CoCu2SiSe4 (No. 121) by DFT (PBEsol) (remark: not the ground state) → unit cell volume 319.9 Å³, number of formula units Z 2, volume per atom 19.99 Å³
TiNbN2 (P4/mmm) by PET-OMAD-S (machine-learned potential) → cell volume (4 atoms) 39.88 Å³
Ag3Sn (No. 44) by DFT (PBEsol) → unit cell volume (8 atoms) 146.6 Å³, volume per atom 18.32 Å³
Cr2N (No. 162) by rVV10 → unit cell volume (9 atoms) 89.91 Å³, volume per atom 9.990 Å³
YbFe2O4 (No. 166) by DFT (PBE) → unit cell volume (hexagonal axes) 261.9 Å³, number of formula units Z 3, volume per atom 12.47 Å³
vacancy-ordered double perovskite Rb2TiCl6 (Fm-3m) by DFT (PBEsol) → unit cell volume 961.0 Å³, number of formula units Z 4
FeAlO2(OH)2 (No. 6) by DFT (r2SCAN) → volume of the conventional unit cell (8 atoms) 62.00 Å³
Ti7C5As4 (No. 166) by DFT (r2SCAN) → unit-cell volume (hexagonal axes, Z = 3) 683.0 Å³
palmierite-type Sr3V2O8 by DFT (PBEsol) → unit cell volume (hexagonal axes) 540.0 Å³, number of formula units Z 3
C40 TiSi2 by DFT (PBEsol) → volume of the conventional unit cell (Z = 3) 124.4 Å³, volume per atom 13.82 Å³
CsRbPb2Cl6 (No. 123) by DFT (PBE) → conventional cell volume 379.2 Å³, number of formula units Z 1
Sr3MgIn2 (No. 123) by DFT (r2SCAN) → volume of the unit cell 207.3 Å³, number of formula units Z 1, volume per atom 34.55 Å³